Computed values

Y12Co6Te (space group Im-3, no. 204) / PBEsol+DMFT at 600 K with a fixed double counting / magnetic-ion PDOS normalized to the total DOS at the poorer DMFT gap edge (0 when the gap is absent or determined by a wide band): 0.00 % / electronic heat capacity coefficient by DMFT: 42.9 mJ/(mol K²)
Sr2PtCu2 (space group Immm, no. 71) / DFT-r2SCAN / ΔE_hull: 66 meV/atom / atomisation energy per atom: 3.78 eV/atom / total density of states (TDOS) at EF: 0.49 per eV per atom / Sommerfeld constant without mass enhancement: 5.75 mJ/(mol K²) / density: 7.37 g cm⁻³ / DFT+SOC formation energy: -0.352 eV/atom